DFT results

compound	symmetry	theory	result
orthorhombic AcHO	Pnma	r²SCAN	volume of the conventional unit cell 209.8 Å³; number of atoms in the cell 12
orthorhombic Mg₃InSn₄	Pmmm	BEEF-vdW	volume of the conventional unit cell 204.4 Å³; number of formula units Z 1